Mn8O10Cl3 [No. 1] by r2SCAN+U => electron mass (at 14° from c) 3.1 m_e, electron mass (at 16° from [011]) 8.0 m_e
Rb2MnSnS4 [No. 82] by r2SCAN+rVV10 => electron mass (in the ab plane) 1.6 m_e, electron mass (along c) 4.4 m_e
Ag2ClF [Cmce] by r²SCAN => electron mass (along b) 0.35 m_e, electron mass (along c) 0.42 m_e, electron mass (along a) 0.55 m_e
C18H16BrFO2 [P1] by r2SCAN+rVV10 => electron mass (at 2° from the normal to the ac plane) 3.0 m_e, electron mass (at 2° from a) 12 m_e